When amorphous Ge₂₈As₂₇Te₂₆S₁₉ is calculated with r2SCAN+rVV10 (remark: a learned potential made the glass), the vibrational entropy at 300 K is 4.69 k_B per atom and the zero-point energy is 29.1 meV/atom.
When amorphous Si₆₄C₃₆ (density 2.368 g/cm³) is calculated with r2SCAN+rVV10 (remark: a learned potential made the glass), the vibrational entropy at 300 K is 1.62 k_B per atom and the zero-point energy is 86.8 meV/atom.